Ca2Pd3Sb2 in C2/m by r²SCAN -> N_3d(E_F) of Ca in states/(eV·Ca atom) 0.36, N_4d(E_F) of Pd in states/(eV·Pd atom) 0.22, N_5s(E_F) of Sb in states/(eV·Sb atom) 0.044, N_5p(E_F) of Sb in states/(eV·Sb atom) 0.43
Ba2CaPd2 in Immm by r²SCAN -> N_5d(E_F) of Ba in states/(eV·Ba atom) 0.68, N_3d(E_F) of Ca in states/(eV·Ca atom) 0.32, N_4d(E_F) of Pd in states/(eV·Pd atom) 0.12
Sr2PdSn8 in P4/mmm by r²SCAN -> N_4d(E_F) of Sr in states/(eV·Sr atom) 0.25, N_4d(E_F) of Pd in states/(eV·Pd atom) 0.21, N_5s(E_F) of Sn in states/(eV·Sn atom) 0.066, N_5p(E_F) of Sn in states/(eV·Sn atom) 0.31
BaAu11Zn in C2/m by r²SCAN -> N_5d(E_F) of Ba in states/(eV·Ba atom) 0.36, N_5d(E_F) of Au in states/(eV·Au atom) 0.080, N_3d(E_F) of Zn in states/(eV·Zn atom) 0.007
FeNiAl2 in P4/mmm by r²SCAN -> N_3d(E_F) of Fe in states/(eV·Fe atom) 0.58, N_3d(E_F) of Ni in states/(eV·Ni atom) 0.45, N_3p(E_F) of Al in states/(eV·Al atom) 0.11
Cu8Au3 in C2/m by r²SCAN -> N_3d(E_F) of Cu in states/(eV·Cu atom) 0.10, N_5d(E_F) of Au in states/(eV·Au atom) 0.078
YMg9Cu2 in I41/amd by r²SCAN -> N_4d(E_F) of Y in states/(eV·Y atom) 1.40, N_3d(E_F) of Cu in states/(eV·Cu atom) 0.046
Ba2In3Ga4Ge in P-4m2 by r²SCAN -> N_4p(E_F) of Ge in states/(eV·Ge atom) 0.28
SrPt2Ga2 in I4/mmm by r²SCAN -> N_4d(E_F) of Sr in states/(eV·Sr atom) 0.32, N_5d(E_F) of Pt in states/(eV·Pt atom) 0.30, N_4s(E_F) of Ga in states/(eV·Ga atom) 0.037, N_4p(E_F) of Ga in states/(eV·Ga atom) 0.35
SrPd3Rh4O12 in Im-3 by r²SCAN -> N_4d(E_F) of Sr in states/(eV·Sr atom) 0.060, N_4d(E_F) of Pd in states/(eV·Pd atom) 1.00, N_4d(E_F) of Rh in states/(eV·Rh atom) 0.79, N_2p(E_F) of O in states/(eV·O atom) 0.39
Ru4Ga3Ge in Pmmm by r²SCAN -> N_4d(E_F) of Ru in states/(eV·Ru atom) 1.35, N_4s(E_F) of Ga in states/(eV·Ga atom) 0.034, N_4p(E_F) of Ga in states/(eV·Ga atom) 0.12, N_4s(E_F) of Ge in states/(eV·Ge atom) 0.044, N_4p(E_F) of Ge in states/(eV·Ge atom) 0.11
Ta6MnRu in I4/mmm by r²SCAN -> N_5d(E_F) of Ta in states/(eV·Ta atom) 0.43, N_3d(E_F) of Mn in states/(eV·Mn atom) 0.46, N_4d(E_F) of Ru in states/(eV·Ru atom) 0.22
GeIrSe4 in C2/m by r²SCAN+rVV10 -> N_4s(E_F) of Ge in states/(eV·Ge atom) 0.016, N_4p(E_F) of Ge in states/(eV·Ge atom) 0.077, N_5d(E_F) of Ir in states/(eV·Ir atom) 1.11, N_4p(E_F) of Se in states/(eV·Se atom) 0.84
Zr5Co4Pt in P4/mmm by r²SCAN -> N_4d(E_F) of Zr in states/(eV·Zr atom) 0.95, N_3d(E_F) of Co in states/(eV·Co atom) 0.27, N_5d(E_F) of Pt in states/(eV·Pt atom) 0.42
La2YSe3 in P-3m1 by r²SCAN+rVV10 -> N_5d(E_F) of La in states/(eV·La atom) 0.88, N_4f(E_F) of La in states/(eV·La atom) 0.23, N_4d(E_F) of Y in states/(eV·Y atom) 0.76, N_4p(E_F) of Se in states/(eV·Se atom) 0.071
TiCoNi2 in P4/mmm by r²SCAN -> N_3d(E_F) of Ti in states/(eV·Ti atom) 0.11, N_3d(E_F) of Co in states/(eV·Co atom) 0.68, N_3d(E_F) of Ni in states/(eV·Ni atom) 0.41
SrCu2Ga in R-3m by r²SCAN -> N_4d(E_F) of Sr in states/(eV·Sr atom) 0.50, N_3d(E_F) of Cu in states/(eV·Cu atom) 0.14, N_4s(E_F) of Ga in states/(eV·Ga atom) 0.037, N_4p(E_F) of Ga in states/(eV·Ga atom) 0.75
FeRhPt2 in P4/mmm by r²SCAN -> N_3d(E_F) of Fe in states/(eV·Fe atom) 0.31, N_4d(E_F) of Rh in states/(eV·Rh atom) 0.87, N_5d(E_F) of Pt in states/(eV·Pt atom) 0.55
CaScAgAu in F-43m by r²SCAN -> N_3d(E_F) of Ca in states/(eV·Ca atom) 0.44, N_3d(E_F) of Sc in states/(eV·Sc atom) 1.20, N_4d(E_F) of Ag in states/(eV·Ag atom) 0.059, N_5d(E_F) of Au in states/(eV·Au atom) 0.083
ScCoIrSi2 in I-4m2 by r²SCAN -> N_3d(E_F) of Sc in states/(eV·Sc atom) 0.70, N_3d(E_F) of Co in states/(eV·Co atom) 0.57, N_5d(E_F) of Ir in states/(eV·Ir atom) 0.28, N_3p(E_F) of Si in states/(eV·Si atom) 0.18
TlTi5Se8 in C2/m by r²SCAN -> N_6s(E_F) of Tl in states/(eV·Tl atom) 0.006, N_6p(E_F) of Tl in states/(eV·Tl atom) 0.11, N_3d(E_F) of Ti in states/(eV·Ti atom) 0.81, N_4p(E_F) of Se in states/(eV·Se atom) 0.059
KFeCrS3 in P21/m by r²SCAN -> N_3d(E_F) of Fe in states/(eV·Fe atom) 0.59, N_3d(E_F) of Cr in states/(eV·Cr atom) 0.050, N_3p(E_F) of S in states/(eV·S atom) 0.052
ScFe6Sn6 in P6/mmm by r²SCAN -> N_3d(E_F) of Sc in states/(eV·Sc atom) 1.16, N_3d(E_F) of Fe in states/(eV·Fe atom) 0.52, N_5s(E_F) of Sn in states/(eV·Sn atom) 0.038, N_5p(E_F) of Sn in states/(eV·Sn atom) 0.17
YAg2Sn in Pmmn by r²SCAN -> N_4d(E_F) of Y in states/(eV·Y atom) 0.83, N_4d(E_F) of Ag in states/(eV·Ag atom) 0.045, N_5s(E_F) of Sn in states/(eV·Sn atom) 0.018, N_5p(E_F) of Sn in states/(eV·Sn atom) 0.30
Hf3Ir3GaGe2 in P-62m by r²SCAN -> N_5d(E_F) of Hf in states/(eV·Hf atom) 0.46, N_5d(E_F) of Ir in states/(eV·Ir atom) 0.32, N_4s(E_F) of Ga in states/(eV·Ga atom) 0.006, N_4p(E_F) of Ga in states/(eV·Ga atom) 0.17, N_4s(E_F) of Ge in states/(eV·Ge atom) 0.012, N_4p(E_F) of Ge in states/(eV·Ge atom) 0.079
Ca5(AsO4)3(O2) in P63/m by r²SCAN -> N_3d(E_F) of Ca in states/(eV·Ca atom) 0.010, N_4s(E_F) of As in states/(eV·As atom) 0.00, N_4p(E_F) of As in states/(eV·As atom) 0.00, N_2p(E_F) of O in states/(eV·O atom) 0.073
IrPdZnIn in F-43m by r²SCAN -> N_5d(E_F) of Ir in states/(eV·Ir atom) 0.61, N_4d(E_F) of Pd in states/(eV·Pd atom) 0.36, N_3d(E_F) of Zn in states/(eV·Zn atom) 0.009, N_5s(E_F) of In in states/(eV·In atom) 0.049, N_5p(E_F) of In in states/(eV·In atom) 0.32
Mg3Zr2 in R-3m by r²SCAN -> N_4d(E_F) of Zr in states/(eV·Zr atom) 0.86
ordered Zr1.5Ti0.5Sn in Ibam by r²SCAN -> N_4d(E_F) of Zr in states/(eV·Zr atom) 0.80, N_3d(E_F) of Ti in states/(eV·Ti atom) 0.71, N_5s(E_F) of Sn in states/(eV·Sn atom) 0.004, N_5p(E_F) of Sn in states/(eV·Sn atom) 0.11
Na3PaNp2S6 in C2/m by r²SCAN -> N_6d(E_F) of Pa in states/(eV·Pa atom) 0.43, N_5f(E_F) of Pa in states/(eV·Pa atom) 1.92, N_6d(E_F) of Np in states/(eV·Np atom) 0.58, N_5f(E_F) of Np in states/(eV·Np atom) 0.44, N_3p(E_F) of S in states/(eV·S atom) 0.052
HfZrFeRh in F-43m by r²SCAN -> N_5d(E_F) of Hf in states/(eV·Hf atom) 0.38, N_4d(E_F) of Zr in states/(eV·Zr atom) 0.48, N_3d(E_F) of Fe in states/(eV·Fe atom) 0.30, N_4d(E_F) of Rh in states/(eV·Rh atom) 0.23
Sc4RhGa3 in P4/mmm by r²SCAN -> N_3d(E_F) of Sc in states/(eV·Sc atom) 0.50, N_4d(E_F) of Rh in states/(eV·Rh atom) 0.61, N_4s(E_F) of Ga in states/(eV·Ga atom) 0.040, N_4p(E_F) of Ga in states/(eV·Ga atom) 0.18